When Zr2CrRh (Cmmm) is calculated with BEEF-vdW, the conventional cell volume (16 atoms) is 280.8 Å³. We ran r2SCAN+U on Na2CuNiF7 (Imma) and found that its unit cell volume is 529.3 Å³ and its number of formula units Z is 4. We ran r2SCAN meta-GGA on BaZn3Ga (I4mm) and found that its conventional cell volume is 219.0 Å³, its number of formula units Z is 2 and its volume per atom is 21.90 Å³. We ran HSE06 hybrid DFT on Ge3Si (P21/m) and found that its cell volume V (8 atoms) is 177.1 Å³. We ran r2SCAN+rVV10 on Sr2CeTaO6 (C2/m) and found that its volume of the unit cell (Z = 2) is 296.2 Å³ and its volume per atom is 14.81 Å³. When HgBe3Se4 (P-43m) is calculated with r2SCAN-L, the unit cell volume (Z = 1) is 161.3 Å³ and the volume per atom is 20.17 Å³. We ran PET-OMAD-S (machine-learned potential) on Mo2Si3C5 (R3m) and found that its unit cell volume (hexagonal axes) is 335.7 Å³ and its number of formula units Z is 3. We ran DFT (PBEsol) on Pb3Hg2ZnS6 (P3m1) and found that its conventional cell volume is 336.3 Å³ and its number of formula units Z is 1. When BaLaFeSnO6 (Pc) is calculated with DFT (PBEsol) (remark: not the ground state), the cell volume V (20 atoms) is 261.7 Å³. We ran r2SCAN+rVV10 on PdP2H2 (P21/c) and found that its unit cell volume is 136.4 Å³ and its number of formula units Z is 2. We ran HSEsol+SOC on Mg3Zr2TiN6 (C2/m) and found that its cell volume V (24 atoms) is 255.6 Å³. When hexagonal CdTe is calculated with MACE-MPA-0 (machine-learned potential), the unit cell volume is 147.4 Å³ and the number of atoms in the cell is 4. When SnF2 (P42/mnm) is calculated with PET-OMAD-S (machine-learned potential), the unit-cell volume is 113.6 Å³ and the number of atoms in the cell is 6. We ran DFT (PBEsol) on ScRhCu2 (I4/mmm) and found that its volume of the conventional unit cell is 109.7 Å³ and its number of formula units Z is 2. When Cd4GaSbTe4 (R3m) is calculated with r2SCAN+D3, the conventional cell volume (hexagonal axes) is 998.7 Å³, the number of atoms in the cell is 30 and the volume per atom is 33.29 Å³. We ran r2SCAN meta-GGA on V3Mo5 (P4/mmm) and found that its cell volume is 117.1 Å³ and its number of atoms in the cell is 8. When Ag3PO4 (Cm) is calculated with r2SCAN meta-GGA, the unit cell volume is 224.5 Å³, the number of atoms in the cell is 16 and the volume per atom is 14.03 Å³. When Hf4Fe4Ir2Rh2AlIn3 (Fmm2) is calculated with HSE06 hybrid DFT, the cell volume (64 atoms) is 992.8 Å³. When FeAlO3 (R32) is calculated with r2SCAN+U, the volume of the conventional unit cell (hexagonal axes) is 1121 Å³, the number of formula units Z is 24 and the volume per atom is 9.340 Å³. When SnGeSb4Te8 (Cm) is calculated with DFT (PBE), the conventional cell volume is 967.7 Å³, the number of atoms in the cell is 28 and the volume per atom is 34.56 Å³. We ran r2SCAN+U on MgNiAs2O6 (P1) and found that its cell volume (10 atoms) is 122.4 Å³. When AgCuSn4 (P4/mmm) is calculated with DFT (PBEsol), the unit cell volume (6 atoms) is 140.0 Å³ and the volume per atom is 23.33 Å³. When LiBa2Cd2Bi4 (Cmce) is calculated with r2SCAN+rVV10, the cell volume V is 1106 Å³ and the number of formula units Z is 4. When ThZrO4 (P21/c) is calculated with r2SCAN meta-GGA, the unit-cell volume (24 atoms) is 316.1 Å³ and the volume per atom is 13.17 Å³.